DFT results

We ran r2SCAN+U on alpha-V₂CoO₆ (space group C2/m, #12) and found that its cobalt 3d occupation number per atom is 7.1, its Co 3d-band center vs. VBM (occupied states) is -2.58 eV, its vanadium 3d occupation number per atom is 2.9, its V 3d-band center vs. VBM (occupied states) is -3.80 eV, its oxygen 2p occupation number per atom is 4.8 and its O 2p-band center vs. VBM (occupied states) is -2.98 eV.
When HgPbTl₂I₆ (space group P1, #1) is calculated with r2SCAN+rVV10, the mercury 5d occupation number per atom is 10, the Hg 5d-band center vs. VBM (occupied states) is -6.33 eV, the iodine 5p occupation number per atom is 5.3 and the I 5p-band center vs. VBM (occupied states) is -1.44 eV.
When NiNbGe (space group Pnma, #62) is calculated with DFT-r2SCAN, the germanium 4p occupation number per atom is 3.1 and the centroid of the occupied Ge 4p PDOS (E_F = 0) is -4.02 eV.
When Mg6PdGa2 (space group P-62m) is calculated with DFT-r2SCAN, the palladium 4d occupation number per atom is 9.7, the centroid of the occupied Pd 4d PDOS (E_F = 0) is -3.43 eV, the gallium 4s occupation number per atom is 1.7, the centroid of the occupied Ga 4s PDOS (E_F = 0) is -6.12 eV, the gallium 4p occupation number per atom is 3.3 and the centroid of the occupied Ga 4p PDOS (E_F = 0) is -2.55 eV.
When SrTeSe₂ (space group Pmn2₁, #31) is calculated with r2SCAN+rVV10, the tellurium 5s occupation number per atom is 1.9, the Te 5s-band center vs. VBM (occupied states) is -10.92 eV, the tellurium 5p occupation number per atom is 3.9, the Te 5p-band center vs. VBM (occupied states) is -2.85 eV, the selenium 4p occupation number per atom is 4.8 and the Se 4p-band center vs. VBM (occupied states) is -2.22 eV.
When LaYZr2 (space group P4mm) is calculated with DFT-r2SCAN, the zirconium 4d occupation number per atom is 3.1 and the centroid of the occupied Zr 4d PDOS (E_F = 0) is -1.04 eV.
When Ba2IBrF2 (space group P4mm) is calculated with r2SCAN+rVV10, the barium 5p occupation number per atom is 6.0, the Ba 5p-band center vs. VBM (occupied states) is -10.90 eV, the iodine 5p occupation number per atom is 5.7, the I 5p-band center vs. VBM (occupied states) is -0.71 eV, the bromine 4p occupation number per atom is 5.8 and the Br 4p-band center vs. VBM (occupied states) is -1.03 eV.
We ran DFT-r2SCAN on SnInCa₄N₂ (space group Amm2, #38) and found that its indium 5s occupation number per atom is 1.4, its centroid of the occupied In 5s PDOS (E_F = 0) is -5.26 eV, its indium 5p occupation number per atom is 2.3, its centroid of the occupied In 5p PDOS (E_F = 0) is -2.15 eV, its tin 5s occupation number per atom is 1.6 and its centroid of the occupied Sn 5s PDOS (E_F = 0) is -7.15 eV.
We ran r2SCAN+rVV10 on SnIn₂PbCl₆ (space group R3, #146) and found that its tin 5s occupation number per atom is 1.9, its Sn 5s-band center vs. VBM (occupied states) is -4.69 eV, its tin 5p occupation number per atom is 1.4, its chlorine 3p occupation number per atom is 5.4 and its Cl 3p-band center vs. VBM (occupied states) is -2.62 eV.
We ran DFT-r2SCAN on Ni₄BaSi₁₂ (space group Im-3, #204) and found that its barium 5p occupation number per atom is 5.9, its centroid of the occupied Ba 5p PDOS (E_F = 0) is -12.45 eV, its nickel 3d occupation number per atom is 8.9, its centroid of the occupied Ni 3d PDOS (E_F = 0) is -2.48 eV, its silicon 3p occupation number per atom is 2.7 and its centroid of the occupied Si 3p PDOS (E_F = 0) is -3.37 eV.
We ran DFT-r2SCAN on Al₂CoTi₆ (space group P-62m, #189) and found that its titanium 3d occupation number per atom is 2.9, its centroid of the occupied Ti 3d PDOS (E_F = 0) is -1.25 eV, its cobalt 3d occupation number per atom is 7.9, its centroid of the occupied Co 3d PDOS (E_F = 0) is -2.27 eV, its aluminum 3p occupation number per atom is 2.6 and its centroid of the occupied Al 3p PDOS (E_F = 0) is -2.21 eV.
We ran DFT-r2SCAN on Zn₅Ag₂Ni (space group I4/mmm, #139) and found that its nickel 3d occupation number per atom is 9.1, its centroid of the occupied Ni 3d PDOS (E_F = 0) is -1.81 eV, its silver 4d occupation number per atom is 9.9, its centroid of the occupied Ag 4d PDOS (E_F = 0) is -5.42 eV, its zinc 3d occupation number per atom is 10 and its centroid of the occupied Zn 3d PDOS (E_F = 0) is -7.82 eV.
We ran DFT-r2SCAN on CmFe2AsN (space group Cmcm) and found that its arsenic 4s occupation number per atom is 1.5, its centroid of the occupied As 4s PDOS (E_F = 0) is -12.60 eV, its arsenic 4p occupation number per atom is 3.9, its centroid of the occupied As 4p PDOS (E_F = 0) is -4.74 eV, its nitrogen 2p occupation number per atom is 4.2 and its centroid of the occupied N 2p PDOS (E_F = 0) is -4.23 eV.
When BaOs(PO4)2 (space group C2/m) is calculated with DFT-r2SCAN, the oxygen 2p occupation number per atom is 5.0 and the O 2p-band center vs. VBM (occupied states) is -5.05 eV.
We ran DFT-r2SCAN on Pt₅Si (space group C2/m, #12) and found that its platinum 5d occupation number per atom is 9.0, its centroid of the occupied Pt 5d PDOS (E_F = 0) is -3.49 eV, its silicon 3p occupation number per atom is 2.7 and its centroid of the occupied Si 3p PDOS (E_F = 0) is -5.60 eV.
When WTa₆ (space group R-3, #148) is calculated with DFT-r2SCAN, the tantalum 5d occupation number per atom is 4.0, the centroid of the occupied Ta 5d PDOS (E_F = 0) is -1.80 eV, the tungsten 5d occupation number per atom is 5.0 and the centroid of the occupied W 5d PDOS (E_F = 0) is -2.04 eV.